DFT results

crystal	space group	functional	result
Hf$_4$AlPb	I422, tetragonal	DFT (LDA)	volume of the unit cell 244.8 Å³; number of formula units Z 2; volume per atom 20.40 Å³
Fe$_4$Mo$_2$O$_9$	P$\bar{1}$, triclinic	r2SCAN+U	volume of the unit cell (Z = 2) 323.7 Å³
HfRuAl$_2$	F$\bar{4}$3m, cubic	DFT-r2SCAN	volume of the unit cell 249.3 Å³; number of atoms in the cell 16
Na2ScO6I	R-3	DFT-PBEsol	volume of the unit cell (hexagonal axes, Z = 3) 351.3 Å³; volume per atom 11.71 Å³
Ga$_3$PSb$_2$	Imm2, orthorhombic	PET-MAD-S 1.6 (machine-learned potential)	volume of the unit cell 308.2 Å³; number of formula units Z 2; volume per atom 25.69 Å³
YCoSi	P4/nmm, tetragonal	DFT-r2SCAN	volume of the unit cell 103.9 Å³; number of atoms in the cell 6
Co2PtCu4	Imm2	DFT-PBEsol	volume of the unit cell (Z = 2) 164.3 Å³; volume per atom 11.73 Å³
LiMgPdHg	F$\bar{4}$3m, cubic	DFT-PBEsol	volume of the unit cell (Z = 4) 268.9 Å³
CsCo$_2$Se$_3$	Cmcm, orthorhombic	r2SCAN+rVV10	volume of the unit cell 634.6 Å³; number of formula units Z 4
BaPbBr	R$\bar{3}$m, rhombohedral	vdW-DF-cx	volume of the unit cell (hexagonal axes, 18 atoms) 668.0 Å³
SrSi$_4$N$_6$	Cm, monoclinic	DFT-r2SCAN	volume of the unit cell (Z = 2) 258.5 Å³; volume per atom 11.75 Å³
Ba3Hg2Cd6Zn4	I4/mmm	DFT-r2SCAN	volume of the unit cell (Z = 2) 782.1 Å³; volume per atom 26.07 Å³